Calculated properties

| Crystal | Space group | Method | Remark | Result |
|---|---|---|---|---|
| Nb<sub>2</sub>CoAu | P4/mmm, no. 123 | r²SCAN | - | D(E<sub>F</sub>) with spin-orbit interaction 0.74 per eV per atom |
| Ni<sub>3</sub>AuAl<sub>2</sub> | P4/mmm, no. 123 | r²SCAN | - | D(E<sub>F</sub>) with spin-orbit interaction 0.48 per eV per atom |
| Fe2NiPt5 | Pbam | r²SCAN | - | D(E<sub>F</sub>) with spin-orbit interaction 0.57 per eV per atom; cohesive energy with SOC 5.22 eV atom⁻¹ |
| MoPdPt<sub>6</sub> | P4/mmm, no. 123 | r²SCAN | - | D(E<sub>F</sub>) with spin-orbit interaction 0.88 per eV per atom |
| ordered Hf<sub>0.5</sub>Ti<sub>0.5</sub>Sb<sub>0.5</sub>As<sub>0.5</sub> | P-6m2, no. 187 | r²SCAN | - | D(E<sub>F</sub>) with spin-orbit interaction 0.33 per eV per atom |
| Nb2MoAu | P4/mmm | r²SCAN | - | D(E<sub>F</sub>) with spin-orbit interaction 0.87 per eV per atom |
| Mn2Pd5Sb | Pbam | r²SCAN | - | D(E<sub>F</sub>) with spin-orbit interaction 0.40 per eV per atom |
| YIrInGa4 | P4/mmm | r²SCAN | - | D(E<sub>F</sub>) with spin-orbit interaction 0.25 per eV per atom |
| ordered CaAuIn<sub>0.5</sub>Ga<sub>1.5</sub> | Cm, no. 8 | r²SCAN | - | D(E<sub>F</sub>) with spin-orbit interaction 0.27 per eV per atom |
| GaBi | Fmmm | r²SCAN+rVV10 | - | D(E<sub>F</sub>) with spin-orbit interaction 0.44 per eV per atom |
| HfZrZn2 | P4/mmm | r²SCAN | - | D(E<sub>F</sub>) with spin-orbit interaction 0.20 per eV per atom; cohesive energy with SOC 3.92 eV atom⁻¹ |
| CaCoTa2N4 | Cmcm | r²SCAN | - | D(E<sub>F</sub>) with spin-orbit interaction 0.06 per eV per atom; cohesive energy with SOC 6.20 eV atom⁻¹ |
| SrIrAs | I4<sub>1</sub>md, no. 109 | r²SCAN | - | D(E<sub>F</sub>) with spin-orbit interaction 0.42 per eV per atom |
| SrZrPt | P4/nmm, no. 129 | r²SCAN | - | D(E<sub>F</sub>) with spin-orbit interaction 0.86 per eV per atom |
| WFe<sub>2</sub>Pt | P4/mmm, no. 123 | r²SCAN | - | D(E<sub>F</sub>) with spin-orbit interaction 0.61 per eV per atom; cohesive energy with SOC 5.48 eV atom⁻¹ |
| SnVO2 | R-3m | r²SCAN | - | D(E<sub>F</sub>) with spin-orbit interaction 0.23 per eV per atom |
| Ti5Si2Bi2 | Cmce | r²SCAN | - | D(E<sub>F</sub>) with spin-orbit interaction 0.74 per eV per atom |
| Sb<sub>2</sub>Te<sub>3</sub> (antimony tritelluride) | P-3m1, no. 164 | r²SCAN+rVV10 | - | D(E<sub>F</sub>) with spin-orbit interaction 0.001 per eV per atom |
| Y2Pt9In | P4/mmm | r²SCAN | - | D(E<sub>F</sub>) with spin-orbit interaction 0.75 per eV per atom |
| SrHg3 | P63/mmc | r²SCAN | - | D(E<sub>F</sub>) with spin-orbit interaction 0.50 per eV per atom |
| Ba<sub>2</sub>RhSbN | P4/mmm, no. 123 | r²SCAN+rVV10 | - | D(E<sub>F</sub>) with spin-orbit interaction 0.36 per eV per atom |
| Nb<sub>2</sub>Pd<sub>6</sub>Pt | C2/m, no. 12 | r²SCAN | - | D(E<sub>F</sub>) with spin-orbit interaction 0.54 per eV per atom |
| Cu2SbBr6 | C2/m | r²SCAN+rVV10 | - | D(E<sub>F</sub>) with spin-orbit interaction 0.45 per eV per atom |
| Fr<sub>3</sub>Cu<sub>2</sub>Cl<sub>8</sub> | C2/m, no. 12 | r²SCAN+rVV10 | - | D(E<sub>F</sub>) with spin-orbit interaction 0.22 per eV per atom |
| Sn<sub>3</sub>TeSe<sub>6</sub> | P2<sub>1</sub>/m, no. 11 | r²SCAN+rVV10 | - | D(E<sub>F</sub>) with spin-orbit interaction 0.013 per eV per atom |
| Ta<sub>4</sub>FeNi | I422, no. 97 | r²SCAN | - | D(E<sub>F</sub>) with spin-orbit interaction 0.84 per eV per atom; cohesive energy with SOC 6.67 eV atom⁻¹ |
| WRu<sub>2</sub>Ir | Cmcm, no. 63 | r²SCAN | - | D(E<sub>F</sub>) with spin-orbit interaction 0.65 per eV per atom; cohesive energy with SOC 6.79 eV atom⁻¹ |
| MgInSn<sub>6</sub> | P4/mmm, no. 123 | r²SCAN | - | D(E<sub>F</sub>) with spin-orbit interaction 0.51 per eV per atom |
| Zr<sub>3</sub>AuZn<sub>2</sub> | P4/mmm, no. 123 | r²SCAN | - | D(E<sub>F</sub>) with spin-orbit interaction 0.76 per eV per atom |
| K3SmU2S6 | C2/m | r²SCAN+rVV10 | 4f levels left out | D(E<sub>F</sub>) with spin-orbit interaction 0.00 per eV per atom |
| LaMg<sub>2</sub>Sb<sub>2</sub> | P-3m1, no. 164 | r²SCAN+rVV10 | - | D(E<sub>F</sub>) with spin-orbit interaction 0.41 per eV per atom |
| double perovskite Ca<sub>2</sub>NiOsO<sub>6</sub> | - | r²SCAN+U | - | D(E<sub>F</sub>) with spin-orbit interaction 0.15 per eV per atom |